DFT results

Calculations on Rh2Ga2Sn (P-3m1) with HSE06 hybrid DFT yield a formation energy from the elements of -0.63 eV/atom.
With mBEEF, we obtain for CaCu₂S₂ (P-3m1) a formation energy from the elements of -1.02 eV/atom.
With r2SCAN+rVV10, we obtain for BaO₂Sr (P4/mmm) a formation energy from the elements of -2.89 eV/atom.
With GGA-PBEsol, we obtain for TiW2NbCo8 (P3m1) a formation energy from the elements of -0.15 eV/atom.
Calculations on MgMn₂O₆Sn (R3) with r2SCAN+U yield a formation energy from the elements of -2.17 eV/atom.
Calculations on Cu₆PbS₈W (F-43m) with r2SCAN meta-GGA yield a formation energy from the elements of -0.45 eV/atom.
With r2SCAN+U, we obtain for Ce₂Cs₅F₁₂ (C2/m) a formation energy from the elements of -3.58 eV/atom.
With r2SCAN meta-GGA, we obtain for AlSeF (C2/m) (remark: doubtful: it includes the strain energy of another functional's geometry) a formation energy from the elements of -2.11 eV/atom.